1. LaPd4Zn (#65), -1.5% biaxial strain in the (100) plane: r2SCAN lattice constant a 5.641 Å, lattice constant b 8.615 Å, lattice constant c 4.399 Å, density 9.787 g/cm³, mean distance to the nearest neighbour 2.641 Å, shortest distance from Zn to its first shell of neighbours 2.574 Å
2. B4La2Rh5 (#69): r2SCAN plasma frequency 2.68 eV, rms Fermi velocity 3.38 ×10⁵ m/s, resistivity times mean free path 24.6 ×10⁻¹⁶ Ω m², lowest plasma frequency 1.81 eV, highest plasma frequency 3.64 eV, resistivity times mean free path along best axis 14.6 ×10⁻¹⁶ Ω m²
3. FeOCl-type zirconium nitride chloride, isolated sheet, 3 layers: CHGNet 0.3.0+D3(BJ) (machine-learned potential) cleavage energy 0.17 J/m²
4. Lu2NiZn (#38): SevenNet-l3i5 (machine-learned potential) lowest optical phonon at the zone centre (negative if imaginary) 61.57 cm⁻¹
5. MgZn2-type KNa2: LDA density of states within about 0.4 eV of the Fermi level 0.532 states/eV per atom
6. WRh2 (Cmcm): MS-PBEl density of states within about 0.4 eV of the Fermi level 0.696 states/eV per atom
7. AsC2SnV4 (#187): r2SCAN field gradient Vzz (Sn) -27.5 ×10²¹ V/m², field gradient's asymmetry (Sn) 0.00, field gradient Vzz (C) 0.27 ×10²¹ V/m², field gradient's asymmetry (C) 0.00, field gradient Vzz (As) -10.3 ×10²¹ V/m², field gradient's asymmetry (As) 0.00
8. Fe2Pd2Pt (#71): r2SCAN magnetisation 1.25 T, spin polarisation at Fermi level -57 %